Computed values

ScPd6Bi in P4/mmm
functional: r²SCAN
unit cell volume (Z = 1): 131.9 Å³

Pb2SSe in R-3m
functional: PBE
unit-cell volume (hexagonal axes): 341.1 Å³
number of formula units Z: 3